First-principles data

tetragonal NaTlTe (P4/nmm) by r²SCAN's bands fitted to HSE06's (with spin-orbit coupling) → input bandgap (HSE06+SOC) 1.34 eV
tetragonal Cd2GeSiP4 (I-4) by r²SCAN's bands fitted to HSE06's (with spin-orbit coupling) → input bandgap (HSE06+SOC) 2.08 eV
BeZnSi2P4 (I-42m), temperature: 600, bands: hse06, carriers: electrons, doping: 19 by r²SCAN's bands fitted to HSE06's (with spin-orbit coupling) → input bandgap (HSE06+SOC) 1.53 eV
rhombohedral Th3PN3 (R-3) by r²SCAN's bands fitted to HSE06's (with spin-orbit coupling) → input bandgap (HSE06+SOC) 1.13 eV
Hg3ZnS4 (I-42m), temperature: 600, bands: hse06, carriers: electrons, doping: 19 by r²SCAN's bands fitted to HSE06's (with spin-orbit coupling) → input bandgap (HSE06+SOC) 1.00 eV
pyrite-type CdSe2 (Pa-3), temperature: 600, bands: hse06, carriers: holes, doping: 19 by r²SCAN's bands fitted to HSE06's (with spin-orbit coupling) → input bandgap (HSE06+SOC) 1.47 eV
β-InSe (P63/mmc) by r²SCAN's bands fitted to HSE06's (with spin-orbit coupling) → input bandgap (HSE06+SOC) 1.19 eV